{"compound": "Co3Cu3Bi2", "space_group": "Amm2", "method": "vdW-DF2", "remark": "another spin order may be lower", "net magnetic moment per formula unit [μB]": 4.28}
{"compound": "LuNiSi3", "space_group": "Cmmm", "method": "r2SCAN meta-GGA", "net magnetic moment per formula unit [μB]": 0.00}
{"compound": "VOBr", "space_group": "Pmmn", "method": "r²SCAN+U+rVV10", "net magnetic moment per formula unit [μB]": 0.00}
{"compound": "SiAsTe3", "space_group": "R-3", "method": "r²SCAN+rVV10", "net magnetic moment per formula unit [μB]": 0.00}
{"compound": "La6MgAl3AsSe13", "space_group": "P3", "method": "r2SCAN meta-GGA", "net magnetic moment per formula unit [μB]": 0.00}
{"compound": "Y3MgO", "space_group": "Pm-3m", "method": "r²SCAN+rVV10", "net magnetic moment per formula unit [μB]": 0.00}
{"compound": "Be2GeO4", "space_group": "I-42d", "method": "r2SCAN meta-GGA", "net magnetic moment per formula unit [μB]": 0.00}
{"compound": "Ba2Co3O5", "space_group": "Immm", "method": "OFR2", "remark": "another spin order may be lower", "net magnetic moment per formula unit [μB]": 7.16}
{"compound": "MnZn4Cd2", "space_group": "I4/mmm", "method": "r2SCAN meta-GGA", "remark": "not the ground state", "net magnetic moment per formula unit [μB]": 3.05}
{"compound": "Mg4ZnSe5", "space_group": "Cmc21", "method": "HSE06 hybrid DFT", "net magnetic moment per formula unit [μB]": 0.00}
{"compound": "LaOsSi", "space_group": "P213", "method": "r2SCAN meta-GGA", "net magnetic moment per formula unit [μB]": 0.00}
{"compound": "Mg2PI", "space_group": "R-3m", "method": "r²SCAN+rVV10", "net magnetic moment per formula unit [μB]": 0.00}
{"compound": "Mn5V4O12", "space_group": "C2/c", "method": "r²SCAN+U", "net magnetic moment per formula unit [μB]": 3.00}
{"compound": "Ir3Ni4", "space_group": "Imm2", "method": "DFT (PBEsol)", "net magnetic moment per formula unit [μB]": 0.24}
{"compound": "Ba2UVO6", "space_group": "Fm-3m", "method": "r²SCAN+U", "remark": "the magnetic order is undecided", "net magnetic moment per formula unit [μB]": 3.0}
{"compound": "AgNi", "space_group": "Pm-3m", "method": "DFT-LDA", "net magnetic moment per formula unit [μB]": 0.20}
{"compound": "Fe2As2O7", "space_group": "C2/m", "method": "HSEsol", "remark": "another spin order may be lower", "net magnetic moment per formula unit [μB]": 8.00}
{"compound": "AgCuGa2Te2Se2", "space_group": "C2", "method": "r²SCAN+rVV10", "net magnetic moment per formula unit [μB]": 0.00}
{"compound": "EuTl4Te3", "space_group": "I4/mcm", "method": "PBE+U", "net magnetic moment per formula unit [μB]": 0.00}
{"compound": "NaIn3Bi", "space_group": "P4mm", "method": "r²SCAN+rVV10", "net magnetic moment per formula unit [μB]": 0.00}
{"compound": "NaHf4N5", "space_group": "I4/m", "method": "r2SCAN meta-GGA", "net magnetic moment per formula unit [μB]": 0.00}
{"compound": "Y2CoMnO6", "space_group": "R-3", "method": "HSEsol", "remark": "another spin order may be lower", "net magnetic moment per formula unit [μB]": 4.0}
{"compound": "NaSi3BO8", "space_group": "P-1", "method": "r²SCAN+rVV10", "net magnetic moment per formula unit [μB]": 0.00}
{"compound": "Zr3Bi2Sb", "space_group": "Cmcm", "method": "r²SCAN+rVV10", "net magnetic moment per formula unit [μB]": 0.00}
{"compound": "Pb2Fe2OS2F2", "space_group": "I4/mmm", "method": "DFT-LDA", "remark": "another spin order may be lower", "net magnetic moment per formula unit [μB]": 7.94}
{"compound": "Fe2PtNi9", "space_group": "P4/mmm", "method": "DFT (PBE)", "remark": "another spin order may be lower", "net magnetic moment per formula unit [μB]": 11.72}
{"compound": "Li2Co3Ni3C2", "space_group": "P-4m2", "method": "DFT (PBEsol)", "remark": "another spin order may be lower", "net magnetic moment per formula unit [μB]": 1.16}
{"compound": "TcP", "space_group": "Pnma", "method": "r2SCAN meta-GGA", "net magnetic moment per formula unit [μB]": 0.00}
{"compound": "AlHSe", "space_group": "Pnnm", "method": "r²SCAN+rVV10", "net magnetic moment per formula unit [μB]": 0.00}
{"compound": "MnFe5Ge3", "space_group": "P-31m", "method": "r2SCAN meta-GGA", "remark": "the magnetic order is undecided", "net magnetic moment per formula unit [μB]": 11.29}
{"compound": "Ti3Si", "space_group": "Fm-3m", "method": "r2SCAN meta-GGA", "remark": "another spin order may be lower", "net magnetic moment per formula unit [μB]": 1.80}
{"compound": "CoPtPdNi", "space_group": "Pmmm", "method": "optB86b-vdW", "remark": "another spin order may be lower", "net magnetic moment per formula unit [μB]": 3.30}